DFT results

Formula  Symmetry  Theory  Unit cell volume [Å³]  Number of formula units Z
CdBe2Se3  Fdd2  DFT-r2SCAN  1969  16